Task: estimate the BEEF-vdW, on RPBE's structures result for a (10-10)-oriented Mn2AsTe surface (P-6m2, hexagonal) (slab: large).
Answer: adsorption energy of O by BEEF-vdW 0.08 eV